Computed values

ZrPtCuZn (space group F-43m, No. 216) by r2SCAN → absorption cross section per unit volume of a small sphere in water from 400 to 700 nm 15 μm²/μm³, absorption cross section per unit volume of a small sphere in water from 700 to 1350 nm 7.0 μm²/μm³
YZr2Cu6 (space group P6/mmm, No. 191) by r2SCAN → absorption cross section per unit volume of a small sphere in water from 400 to 700 nm 20 μm²/μm³, absorption cross section per unit volume of a small sphere in water from 700 to 1350 nm 3.9 μm²/μm³
La2YCu2 (space group P4/mbm, No. 127) by r2SCAN → absorption cross section per unit volume of a small sphere in water from 400 to 700 nm 27 μm²/μm³, absorption cross section per unit volume of a small sphere in water from 700 to 1350 nm 4.1 μm²/μm³
SrYMg2 (space group P4/mmm, No. 123) by r2SCAN → absorption cross section per unit volume of a small sphere in water from 400 to 700 nm 24 μm²/μm³, absorption cross section per unit volume of a small sphere in water from 700 to 1350 nm 8.6 μm²/μm³
LaCoNi2 (space group R3m) by r2SCAN → absorption cross section per unit volume of a small sphere in water from 400 to 700 nm 16 μm²/μm³, absorption cross section per unit volume of a small sphere in water from 700 to 1350 nm 4.4 μm²/μm³
La2Cu3SnGe4 (space group P-4m2, No. 115) by r2SCAN → absorption cross section per unit volume of a small sphere in water from 400 to 700 nm 13 μm²/μm³, absorption cross section per unit volume of a small sphere in water from 700 to 1350 nm 4.4 μm²/μm³
HfVAl2 (space group P4/mmm, No. 123) by r2SCAN → absorption cross section per unit volume of a small sphere in water from 400 to 700 nm 15 μm²/μm³, absorption cross section per unit volume of a small sphere in water from 700 to 1350 nm 4.8 μm²/μm³
Ho2Cu2In (space group P4/mbm) by r2SCAN → absorption cross section per unit volume of a small sphere in water from 400 to 700 nm 20 μm²/μm³, absorption cross section per unit volume of a small sphere in water from 700 to 1350 nm 5.5 μm²/μm³
Y4NiCu3 (space group Pm) by r2SCAN → absorption cross section per unit volume of a small sphere in water from 400 to 700 nm 23 μm²/μm³, absorption cross section per unit volume of a small sphere in water from 700 to 1350 nm 5.7 μm²/μm³
Y2CuB2 (space group Cmmm, No. 65) by r2SCAN → absorption cross section per unit volume of a small sphere in water from 400 to 700 nm 19 μm²/μm³, absorption cross section per unit volume of a small sphere in water from 700 to 1350 nm 11 μm²/μm³
ScZr4Zn (space group C2/c) by r2SCAN → absorption cross section per unit volume of a small sphere in water from 400 to 700 nm 15 μm²/μm³, absorption cross section per unit volume of a small sphere in water from 700 to 1350 nm 4.0 μm²/μm³
MgAu5Ga (space group P4/mmm, No. 123) by r2SCAN → absorption cross section per unit volume of a small sphere in water from 400 to 700 nm 25 μm²/μm³, absorption cross section per unit volume of a small sphere in water from 700 to 1350 nm 1.9 μm²/μm³
Y3InN (space group P6_3/mmc, No. 194) by r2SCAN → absorption cross section per unit volume of a small sphere in water from 400 to 700 nm 19 μm²/μm³, absorption cross section per unit volume of a small sphere in water from 700 to 1350 nm 5.7 μm²/μm³
YAg2Zn (space group Cmcm, No. 63) by r2SCAN → absorption cross section per unit volume of a small sphere in water from 400 to 700 nm 37 μm²/μm³, absorption cross section per unit volume of a small sphere in water from 700 to 1350 nm 3.7 μm²/μm³
LaMgIr (space group Pnma, No. 62) by r2SCAN → absorption cross section per unit volume of a small sphere in water from 400 to 700 nm 14 μm²/μm³, absorption cross section per unit volume of a small sphere in water from 700 to 1350 nm 5.8 μm²/μm³
Ba2PdPtIn4 (space group Amm2, No. 38) by r2SCAN → absorption cross section per unit volume of a small sphere in water from 400 to 700 nm 22 μm²/μm³, absorption cross section per unit volume of a small sphere in water from 700 to 1350 nm 6.6 μm²/μm³
LaScNi4 (space group F-43m, No. 216) by r2SCAN → absorption cross section per unit volume of a small sphere in water from 400 to 700 nm 13 μm²/μm³, absorption cross section per unit volume of a small sphere in water from 700 to 1350 nm 4.0 μm²/μm³
Hf2S (space group P6_3/mmc, No. 194) by r2SCAN → absorption cross section per unit volume of a small sphere in water from 400 to 700 nm 15 μm²/μm³, absorption cross section per unit volume of a small sphere in water from 700 to 1350 nm 3.9 μm²/μm³
LaRhAu2 (space group I4/mmm, No. 139) by r2SCAN → absorption cross section per unit volume of a small sphere in water from 400 to 700 nm 12 μm²/μm³, absorption cross section per unit volume of a small sphere in water from 700 to 1350 nm 3.9 μm²/μm³
Zn6Ga12Al (space group R-3, No. 148) by r2SCAN → absorption cross section per unit volume of a small sphere in water from 400 to 700 nm 6.0 μm²/μm³, absorption cross section per unit volume of a small sphere in water from 700 to 1350 nm 1.3 μm²/μm³
La3RhTe2 (space group I4/mmm, No. 139) by r2SCAN+rVV10 → absorption cross section per unit volume of a small sphere in water from 400 to 700 nm 7.4 μm²/μm³, absorption cross section per unit volume of a small sphere in water from 700 to 1350 nm 10 μm²/μm³
Y3Sc4S8 (space group C2/m) by r2SCAN → absorption cross section per unit volume of a small sphere in water from 400 to 700 nm 23 μm²/μm³, absorption cross section per unit volume of a small sphere in water from 700 to 1350 nm 26 μm²/μm³
CaNi3Sn2 (space group P6_3/mmc, No. 194) by r2SCAN → absorption cross section per unit volume of a small sphere in water from 400 to 700 nm 25 μm²/μm³, absorption cross section per unit volume of a small sphere in water from 700 to 1350 nm 6.8 μm²/μm³
Y8P3Te3Se (space group R-3m) by r2SCAN+rVV10 → absorption cross section per unit volume of a small sphere in water from 400 to 700 nm 17 μm²/μm³, absorption cross section per unit volume of a small sphere in water from 700 to 1350 nm 14 μm²/μm³